Compound	Space group	Theory	Result
Ge₇Se₆Te	C2/m	WC	volume of the unit cell 643.3 Å³; number of atoms in the cell 28
NiSe	F4̄3m	DFT-PBEsol	volume of the unit cell (8 atoms) 144.7 Å³; volume per atom 18.09 Å³
ordered PbS₀.₂Se₀.₂Te₀.₆	R3m	DFT-HSE06	volume of the unit cell (hexagonal axes, 30 atoms) 953.3 Å³
WGeSi	Cmmm	DFT-PBEsol	volume of the unit cell (Z = 4) 169.6 Å³
ZrGeTe	P4/nmm	r2SCAN+rVV10	volume of the unit cell 137.0 Å³; number of formula units Z 2; volume per atom 22.83 Å³
hcp Ir	-	PET-MAD-S 1.6 (machine-learned potential)	volume of the unit cell (2 atoms) 28.71 Å³
Hf₂N₂O	I4/mmm	DFT-PBEsol	volume of the unit cell 170.1 Å³; number of formula units Z 2
Ga₃SbAs₂	P3m1	PET-MAD-S 1.6 (machine-learned potential)	volume of the unit cell (Z = 1) 148.9 Å³; volume per atom 24.82 Å³
Pt3TeS3Se2	P3m1	vdW-DF2	volume of the unit cell 211.7 Å³; number of formula units Z 1
NaC₇	Cmmm	r2SCAN+rVV10	volume of the unit cell (Z = 4) 345.3 Å³
Au4In4Sn3Sb	Pm	MACE-MPA-0 (machine-learned potential)	volume of the unit cell (12 atoms) 308.2 Å³
AgCuIn₂Se₄	I4̄	DFT (LDA)	volume of the unit cell (Z = 2) 395.7 Å³